formula & space group & theory & result \\
\hline
Na2TlBr3 & Immm & DFT (PBEsol) & cell volume V (Z = 2) 354.4 Å³ \\
ordered CdTe0.25Se0.75 & Pm-3m & PET-OMat-S (machine-learned potential) & unit cell volume (8 atoms) 200.8 Å³; volume per atom 25.09 Å³ \\
Pd2RhAl & P4/mmm & PET-OMat-S (machine-learned potential) & unit-cell volume 58.16 Å³; number of formula units Z 1 \\
alpha2-Ti3Ga & - & PET-OMat-S (machine-learned potential) & cell volume V (Z = 2) 130.9 Å³ \\
YNiBC & P4/nmm & DFT (PBE) & unit cell volume 97.20 Å³; number of atoms in the cell 8 \\
MgNi2C & P4/mmm & r2SCAN meta-GGA & volume of the conventional unit cell 52.48 Å³; number of formula units Z 1 \\
CaGaAlS4 & Cmcm & r2SCAN+rVV10 & cell volume 630.2 Å³; number of atoms in the cell 28 \\
K2ZnSn & Cmcm & r2SCAN meta-GGA & cell volume (Z = 4) 567.7 Å³ \\
SrMgAgZn & R3m & DFT (PBEsol) & volume of the unit cell (hexagonal axes) 301.1 Å³; number of atoms in the cell 12 \\
LiGaGe & P63mc & r2SCAN meta-GGA & unit cell volume 102.3 Å³; number of formula units Z 2 \\
Ti23N40 & I4/mmm & r2SCAN meta-GGA & cell volume V 1334 Å³; number of atoms in the cell 126; volume per atom 10.59 Å³ \\
TaMnSb & I4/mmm & r2SCAN meta-GGA & cell volume 233.0 Å³; number of atoms in the cell 12 \\
indium metal (In) & Fm-3m & WC & volume of the conventional unit cell 104.1 Å³; number of atoms in the cell 4; volume per atom 26.02 Å³ \\
Mg2LaPt & Cmcm & PET-OMAD-S (machine-learned potential) & unit-cell volume 367.8 Å³; number of atoms in the cell 16 \\
C17H11Br2NO2 & P-1 & r2SCAN+rVV10 & cell volume V 708.2 Å³; number of formula units Z 2 \\
TiCoAl2 & P4/mmm & r2SCAN meta-GGA & unit-cell volume (Z = 1) 55.12 Å³ \\
Al2PAs & Cm & PET-OMAD-S (machine-learned potential) & unit-cell volume 518.8 Å³; number of atoms in the cell 24 \\
Hf2CrMn & Fm-3m & DFT (PBEsol) & cell volume V 254.3 Å³; number of formula units Z 4 \\
ScNi2Si3 & I4/mmm & PET-MAD-S 1.6 (machine-learned potential) & cell volume (Z = 4) 336.5 Å³ \\
MoV2 & I41/amd & r2SCAN+SOC & unit cell volume 169.8 Å³; number of formula units Z 4 \\
Mg2Co2Sn & P4/mbm & SevenNet-l3i5 (machine-learned potential) & volume of the unit cell 164.4 Å³; number of atoms in the cell 10 \\
Ac2FeSbO7 & Imma & r2SCAN+U & cell volume V 629.6 Å³; number of formula units Z 4 \\
Zr4CoNiGe2Si2 & Cm & HSE06 hybrid DFT & unit cell volume (20 atoms) 323.8 Å³ \\
Sc2HfSe4 & Cmmm & r2SCAN meta-GGA & unit cell volume (Z = 2) 314.9 Å³ \\